Simulation summary

We ran r²SCAN on Zr2TiGa2 [P4/mbm] and found that its nearest-neighbour spacing d(Ga–Ga) is 2.50 Å, its minimum zirconium–gallium bond distance d_min is 2.75 Å and its minimum titanium–gallium bond distance d_min is 2.80 Å.

When VMnAs2 (vanadium manganese arsenide) [Pnnm, No. 58] is calculated with r²SCAN, the minimum manganese–arsenic bond distance d_min is 2.54 Å and the minimum vanadium–arsenic bond distance d_min is 2.57 Å.

We ran r2SCAN+rVV10 on K2PaSb2Se6 [C2/m] and found that its minimum protactinium–selenium bond distance d_min is 2.86 Å, its minimum antimony–selenium bond distance d_min is 2.86 Å and its minimum potassium–selenium bond distance d_min is 3.28 Å.

When La3RhAl3Si2 (lanthanum rhodium aluminum silicide) [P-62m, No. 189] is calculated with r²SCAN, the minimum rhodium–aluminum bond distance d_min is 2.73 Å, the minimum aluminum–silicon bond distance d_min is 2.89 Å and the minimum lanthanum–rhodium bond distance d_min is 2.97 Å.

When ZrPt6Zn [P4/mmm] is calculated with r²SCAN, the nearest-neighbour spacing d(Pt–Pt) is 2.76 Å, the minimum platinum–zinc bond distance d_min is 2.76 Å and the minimum zirconium–platinum bond distance d_min is 2.82 Å.

When SrMg8Pd4 [I4/mmm] is calculated with r²SCAN, the minimum magnesium–palladium bond distance d_min is 2.77 Å and the minimum strontium–magnesium bond distance d_min is 3.21 Å.

When intermetallic CoBe12 [I4/mmm, No. 139] is calculated with r²SCAN, the nearest-neighbour spacing d(Be–Be) is 2.04 Å and the minimum cobalt–beryllium bond distance d_min is 2.46 Å.

When Cr3O24P6Ti [P1, No. 1] is calculated with r2SCAN+U, the minimum phosphorus–oxygen bond distance d_min is 1.51 Å, the minimum chromium–oxygen bond distance d_min is 1.78 Å and the minimum titanium–oxygen bond distance d_min is 1.91 Å.

When Ag3PO4 [Pmn21] is calculated with r²SCAN, the minimum phosphorus–oxygen bond distance d_min is 1.54 Å and the minimum silver–oxygen bond distance d_min is 2.31 Å.

We ran r2SCAN+rVV10 on Tl3U3VSe8 (thallium uranium vanadium selenide) [R-3m, No. 166] and found that its minimum vanadium–selenium bond distance d_min is 2.72 Å, its minimum uranium–selenium bond distance d_min is 2.85 Å and its minimum thallium–selenium bond distance d_min is 3.25 Å.

We ran r²SCAN on Ag3SiS4 [I-42m] and found that its minimum silicon–sulfur bond distance d_min is 2.13 Å and its minimum silver–sulfur bond distance d_min is 2.52 Å.

We ran r²SCAN on BaNiP [P21/c] and found that its minimum nickel–phosphorus bond distance d_min is 2.17 Å and its minimum barium–phosphorus bond distance d_min is 3.28 Å.

When Mg2PtIn [P63/mmc] is calculated with r²SCAN, the minimum platinum–indium bond distance d_min is 2.67 Å and the minimum magnesium–platinum bond distance d_min is 2.77 Å.

When Sc3Zr3FeTe2 [P-62m] is calculated with r²SCAN, the minimum zirconium–iron bond distance d_min is 2.63 Å and the minimum scandium–tellurium bond distance d_min is 3.03 Å.

When Pd5Pt2In2 [C2/m] is calculated with r²SCAN, the minimum palladium–indium bond distance d_min is 2.70 Å and the minimum platinum–indium bond distance d_min is 2.72 Å.

When KLi2PbF8 (potassium lithium lead fluoride) [P-1, No. 2] is calculated with r²SCAN, the minimum lithium–fluorine bond distance d_min is 1.92 Å, the nearest-neighbour spacing d(F–F) is 1.95 Å, the minimum lead–fluorine bond distance d_min is 2.07 Å and the minimum potassium–fluorine bond distance d_min is 2.63 Å.